Zr3Mn2Ni in P4/mmm / r²SCAN with spin–orbit coupling / orbital moments (spins along c, Ni): 0.022 μB / orbital moments (spins along a, Ni): 0.028 μB
SrMgNiGa in R3m / DFT (r2SCAN) / plasma frequency: 4.40 eV / rms Fermi velocity: 5.81 ×10⁵ m/s / resistivity times mean free path: 16.0 ×10⁻¹⁶ Ω m² / lowest plasma frequency: 2.02 eV / highest plasma frequency: 5.20 eV / resistivity times mean free path along best axis: 12.0 ×10⁻¹⁶ Ω m²
ScNb2Zn in P4/mmm / hybrid DFT (HSE06) / density of states within about 0.2 eV of the Fermi level: 0.810 states/eV per atom
Ni(111) on In2O3(01−12) (corundum structure) / r²SCAN+rVV10 with HSE06 band edges / electron barrier: -0.17 eV
NiAs-type chromium(II) selenide in P6_3/mmc / DFT (r2SCAN) / unscreened plasma energy of free electrons: 2.74 eV / least unscreened plasma energy over polarisations: 2.21 eV / lowest plasmon: 2.05 eV / width of clear window above plasmon: 0.00 eV / plasmonic quality −ε1/ε2 at 633 nm: 0.05 / sunlight absorbed by an opaque piece: 54 %
Ag2BeGeSe4 in I-4, N at the Se position (N(Se)), under the most favorable growth conditions for the defect / r²SCAN with HSE06 band edges / formation energy with Fermi level in mid gap: 2.22 eV
BaNi5Ga3 in Pmma / DFT (r2SCAN) / computed band gap: 0.00 eV
VP2O7 in P-1 / r²SCAN+U / elastic constant (C11): 118 GPa / elastic constant (C12): 39.0 GPa / elastic constant (C13): 14.9 GPa / elastic constant (C22): 112 GPa / elastic constant (C23): 7.9 GPa / elastic constant (C33): 77.3 GPa
BaNpO4 in Pbcm / r²SCAN+rVV10 / free path beyond which half of the heat is carried at 300 K by the Boltzmann equation in r2SCAN: 17.3 nm / share of the heat-carrying phonons' scattering that is by four-phonon collisions at 300 K by the Boltzmann equation in r2SCAN: 8.1 %
CsCuTe in P2_1/m / DFT (PBEsol) / highest zone-centre vibration of the computed cell: 291.4 cm⁻¹
CH3NH3AsO2·H2O in P2_1, mobile electrons / HSE06 with spin–orbit coupling / highest power factor over relaxation time (300 K): 8.9 ×10¹⁰ W/(m K² s) / highest power factor over relaxation time (600 K): 22 ×10¹⁰ W/(m K² s) / highest power factor over relaxation time (900 K): 30 ×10¹⁰ W/(m K² s)
Sr2GaGeP in P2_1/m / r²SCAN with spin–orbit coupling (remark: The undoped crystal's own electrons and holes change the coefficient by 10 μV/K or more up to 10¹⁸ per cm³ at 300 K, up to 10¹⁹ at 600 K and up to 10²⁰ at 900 K, and the second set's often at heavier doping and lower temperature too. Those values hang on the gap, and on giving electrons and holes the same relaxation time. r2SCAN usually makes a gap too narrow. HSE06 gives these bands a gap of 0.39 eV) / undoped Seebeck coefficient (best conducting, 300 K): 171 μV/K / undoped Seebeck coefficient (best conducting, 600 K): 108 μV/K / undoped Seebeck coefficient (best conducting, 900 K): 84 μV/K / undoped Seebeck coefficient (second, 300 K): -232 μV/K / undoped Seebeck coefficient (second, 600 K): -156 μV/K / undoped Seebeck coefficient (second, 900 K): -117 μV/K